Task: estimate the LDA result for BiSbTe3 (P2/m, no. 10).
Answer: volume of the unit cell (10 atoms) 319.4 Å³

Q: What does r2SCAN give for Ti3Ge (Cmcm, no. 63)?
A: The volume of the unit cell is 254.7 Å³ and the number of formula units Z is 4.

Q: What does r2SCAN+D4 give for rhombohedral As2Te3?
A: The volume of the unit cell (hexagonal axes) is 424.3 Å³ and the number of formula units Z is 3.

Task: estimate the PBEsol result for Cu4RuTa (F-43m, no. 216).
Answer: volume of the unit cell (24 atoms) 297.4 Å³

Q: What does PET-OMat-S (machine-learned potential) give for MgHf2B6 (P6/mmm)?
A: The volume of the unit cell is 88.87 Å³ and the number of formula units Z is 1.

Task: estimate the r2SCAN+rVV10 result for FeW4N70F (P1, no. 1).
Answer: volume of the unit cell 1085 Å³ and number of formula units Z 1

Q: What does PBE give for Ni3Sn (Pmmn)?
A: The volume of the unit cell (Z = 2) is 104.1 Å³ and the volume per atom is 13.01 Å³.

Task: estimate the r2SCAN result for NiCo2Si6 (Immm, no. 71).
Answer: volume of the unit cell (18 atoms) 226.6 Å³

Task: estimate the r2SCAN result for RhSCl (F-43m, no. 216).
Answer: volume of the unit cell (Z = 16) 1014 Å³ and volume per atom 21.12 Å³

Task: estimate the PBEsol result for Ni3Cu2Ge2 (R-3m, no. 166).
Answer: volume of the unit cell (hexagonal axes, 21 atoms) 250.9 Å³

Task: estimate the r2SCAN result for InBaTeO6 (P312, no. 149).
Answer: volume of the unit cell 146.8 Å³, number of formula units Z 1 and volume per atom 16.31 Å³

Q: What does MACE-MPA-0 (machine-learned potential) give for ThCr2Si2-type Fe2BaAs2?
A: The volume of the unit cell (10 atoms) is 195.7 Å³.